Calculated properties

[r²SCAN+rVV10] amorphous hafnium tantalum oxide (Ta/(Hf+Ta) = 0.44) (remark: a learned potential made the glass): 300 K min. thermal conductivity (Cahill-Pohl) = 0.79 W/(m K), Cahill minimum lattice thermal conductivity κ_min at high temperature = 0.86 W/(m K), vL = 4.13 km/s, transverse speed of sound = 2.24 km/s
[HSE06+D3] LaH2I [P-3m1], +3.6% shear strain between [11-20] and [0001] (remark: without LO-TO splitting): highest-frequency Γ mode without LO–TO splitting = 1061 cm-1
[DFT (PBEsol)] K2S2O5 [#11], (001) in-plane biaxial strain of -2.25% (remark: without LO-TO splitting): highest-frequency Γ mode without LO–TO splitting = 1161 cm-1
[DD-RSH-CAM] wurtz-stannite Li2CdSnS4, vacancy on the S sublattice, Wyckoff site 2a, x = 0, y = 0.68, z = 0.63 (remark: further charges may be stable): (2+/0) level relative to the valence band maximum = 1.75 eV, (2+/0) level's depth below the conduction band minimum = 2.15 eV